First-principles data

We ran hybrid DFT (HSE06) on Y on the Al site (Y<sub>Al</sub>) in wurtzite aluminum nitride (space group P6<sub>3</sub>mc) (remark: shallow levels aren't counted) and found that its upper limit of the stable charge-state range is 1 e and its lower limit of the stable charge-state range is 0 e.
When a vacancy of Cu next to a vacancy of Cu in Cu2O (space group Pn-3m) is calculated with hybrid DFT (HSE06) (remark: shallow levels aren't counted), the upper limit of the stable charge-state range is 0 e and the lower limit of the stable charge-state range is -2 e.
We ran hybrid DFT (HSE06) on the N–Y complex (N<sub>O</sub>–Y<sub>Hf</sub>) in baddeleyite-type hafnium oxide (remark: the host may rearrange around N_O–Y_Hf(+5); N_O–Y_Hf(+5) may not be converged; shallow levels aren't counted) and found that its upper limit of the stable charge-state range is 5 e.
We ran hybrid DFT (HSE06) on the Mg–Si complex (Mg<sub>Al</sub>–Si<sub>Al</sub>) in theta-alumina (remark: shallow levels aren't counted) and found that its upper limit of the stable charge-state range is 1 e and its lower limit of the stable charge-state range is -2 e.
When Sc on Si's site next to interstitial C in 4H-SiC (space group P63mc) is calculated with hybrid DFT (HSE06) (remark: Sc_Si–C_i(+3) can rearrange into a lower defect; Sc_Si–C_i(+3) may not be converged; shallow levels aren't counted), the upper limit of the stable charge-state range is 3 e.
We ran hybrid DFT (HSE06) on the F interstitial (F<sub>i</sub>) in baddeleyite (zirconia) (remark: F_i(+1) can rearrange into a lower defect; F_i can rearrange into a lower defect; shallow levels aren't counted) and found that its upper limit of the stable charge-state range is 1 e.
We ran hybrid DFT (HSE06) on the Na–vacancy complex (Na<sub>Mg</sub>–V<sub>O</sub>) in rock-salt magnesium oxide (remark: shallow levels aren't counted) and found that its upper limit of the stable charge-state range is 1 e and its lower limit of the stable charge-state range is -1 e.
When the Al–H complex (Al<sub>Ti</sub>–H<sub>i</sub>) in rutile titanium dioxide is calculated with hybrid DFT (HSE06) (remark: sensitive to the host's soft mode; shallow levels aren't counted), the upper limit of the stable charge-state range is 1 e and the lower limit of the stable charge-state range is -1 e.
When the N–Sn complex (N<sub>P</sub>–Sn<sub>In</sub>) in zinc-blende indium phosphide (space group F-43m) is calculated with hybrid DFT (HSE06) (remark: shallow levels aren't counted), the upper limit of the stable charge-state range is 1 e and the lower limit of the stable charge-state range is 0 e.
When the O–F complex (O<sub>N</sub>–F<sub>i</sub>) in wurtzite gallium nitride (space group P6<sub>3</sub>mc) is calculated with hybrid DFT (HSE06) (remark: O_N–F_i(+2) can rearrange into a lower defect; shallow levels aren't counted), the upper limit of the stable charge-state range is 2 e.
We ran hybrid DFT (HSE06) on the Sc–Y complex (Sc<sub>Hf</sub>–Y<sub>Zr</sub>) in ordered Hf<sub>0.5</sub>Zr<sub>0.5</sub>O<sub>2</sub> (space group Pc) (an ordered alloy) (remark: the host may rearrange around Sc_Hf–Y_Zr(+2); shallow levels aren't counted) and found that its upper limit of the stable charge-state range is 2 e.